{"formula": "Ti4NbCo5", "sg": "P4/mmm", "xc": "PBEsol+DMFT", "electronic heat capacity coefficient [mJ/(mol K²)]": 53.20}
{"formula": "NbPd6Au2", "sg": "Immm", "xc": "PBEsol+DMFT", "electronic heat capacity coefficient [mJ/(mol K²)]": 8.469}
{"formula": "Ca2RuRhGe2", "sg": "P-4m2", "xc": "PBEsol+DMFT", "electronic heat capacity coefficient [mJ/(mol K²)]": 8.346}
{"formula": "Zr3TiC2In2", "sg": "P3m1", "xc": "PBEsol+DMFT", "electronic heat capacity coefficient [mJ/(mol K²)]": 5.360}
{"formula": "FeGaAl", "sg": "Pmmm", "xc": "PBEsol+DMFT", "electronic heat capacity coefficient [mJ/(mol K²)]": 6.546}
{"formula": "MoSnSSe3", "sg": "Cm", "xc": "PBEsol+DMFT", "electronic heat capacity coefficient [mJ/(mol K²)]": 3.864}
{"formula": "MnMo7", "sg": "P4/mmm", "case": "(100)-plane biaxial strain: +1.6%, cell clamped out of plane", "xc": "PBEsol+DMFT", "electronic heat capacity coefficient [mJ/(mol K²)]": 34.976}
{"formula": "MgZr2Mo", "sg": "P4/mmm", "case": "uniaxially strained by +2.25% along [001]", "xc": "PBEsol+DMFT", "electronic heat capacity coefficient [mJ/(mol K²)]": 9.188}